Computed values

compound; space group; case; method; result
MgC2; P42/mnm; (001) in-plane biaxial strain of -0.5%; LDA; "lowest q = 0 optical phonon frequency ν_opt (minus sign if imaginary) -114.0 cm-1; average ε∞ 4.365; n_avg (long-wavelength limit, mean over directions) 2.089; signed birefringence (nε − nω) -0.170"
HfAuAl; P63/mmc; -; HSE06; lowest q = 0 optical phonon frequency ν_opt (minus sign if imaginary) -120.1 cm-1